Simulation summary

## Bi2Te3 (R-3m)
PET-OMAD-S+D3(BJ) (machine-learned potential) results
unit cell volume (hexagonal axes, 15 atoms): 473.3 Å³

## BiSe2 (C2/m)
optB86b-vdW results
unit cell volume: 662.6 Å³
number of atoms in the cell: 24

## Pb2Cd3SeTe4 (Cm)
r²SCAN results
unit-cell volume: 746.8 Å³
number of atoms in the cell: 20

## AlBN2 (R3m)
DFT-LDA results
unit cell volume (hexagonal axes): 96.26 Å³
number of atoms in the cell: 12